First-principles data

| crystal | symmetry | method | ħω_p (intraband, unscreened) [eV] | smallest principal value of unscreened ħω_p [eV] | lowest plasmon energy ħω_pl [eV] | solar absorptance α_s (opaque) [%] | visible light transmittance of a 10 nm film [%] | width of the hyperbolic frequency range [eV] |
|---|---|---|---|---|---|---|---|---|
| Sr3Ag4Sb4 | Immm | r²SCAN+rVV10 | 2.19 | 0.77 | 12.06 | 59 | 26 | 0.29 |